With DFT-r2SCAN, we obtain for Ho₇Co₆Sn₂₃ (P3̄m1) an absorption cross section per unit volume of a small sphere in water from 400 to 700 nm of 10 μm²/μm³ and an absorption cross section per unit volume of a small sphere in water from 700 to 1350 nm of 3.1 μm²/μm³.
With r2SCAN+rVV10, we obtain for PbCd₂Cl₆ (P3̄1m) a magnetization M of 0.0 μB/atom.
Calculations on Sr₆ZnNb₂O₁₂ (C2/m) with DFT-r2SCAN yield a Nb quadrupolar coupling magnitude of 14.4 MHz and a highest Nb NQR frequency of 2.38 MHz.
Calculations on Li2SrNpBr8 (P-1) with r2SCAN+U yield a spin splitting between the valence band edges of 0.00 eV and an onset of opposite-spin states above the bottom of the conduction band of 0.81 eV.
With PET-MAD-S 1.6 (machine-learned potential), we obtain for Mg₃Pd₄Al₂ (P3̄m1) a modulus of rigidity (Hill average) of 41.91 GPa, a Hill-averaged Young's modulus of 111.3 GPa, an elastic modulus C11 of 187.1 GPa, an elastic modulus C12 of 89.82 GPa, an elastic modulus C13 of 55.86 GPa and an elastic modulus C33 of 191.4 GPa.
With rVV10, we obtain for NbZr₂S₃Te₃ (Cm) a min. optical phonon freq. at Γ (imag. as negative) of 57.24 1/cm.
With r2SCAN + SOC, we obtain for holes in La₂SiO₄(CN₂) (P1̄) a S at carrier concentration 1e+18 cm⁻³ and T = 900 K of 746 uV/K, a S at carrier concentration 1e+19 cm⁻³ and T = 900 K of 547 uV/K, a S at carrier concentration 1e+20 cm⁻³ and T = 900 K of 350 uV/K and a S at carrier concentration 1e+21 cm⁻³ and T = 900 K of 159 uV/K.
With DFT-r2SCAN, we obtain for Ga₂AlBP₄ (I4̄2m) a static relative permittivity of 11.
Calculations on AlTi₂O₅ (Cmcm) with r2SCAN+U yield a magnetisation μ0M of 0.13 T.
Calculations on Rh₃Cu₄ (I4/mmm) with DFT-r2SCAN yield a cell volume per atom of 13 Å3/atom.
With r2SCAN+U shifted to the HSE06 gap, we obtain for Li4CoO4 (P-1) a photon energy at which the direct absorption coefficient reaches 1 μm⁻¹ of 3.09 eV, a computed absorption onset relative to the band gap of 0.07 eV, a photon energy at which the direct absorption coefficient reaches 10 μm⁻¹ of 3.29 eV, an α_direct at λ = 589 nm of 0.00 per μm and a photovoltaic efficiency limit of a 0.5 μm film from direct optical transitions of 3.5 %.
With optPBE-vdW, we obtain for InGaAsSb (P4mm) (+0.75% biaxial strain in the (001) plane) a computed electronic band gap of 0.0 eV.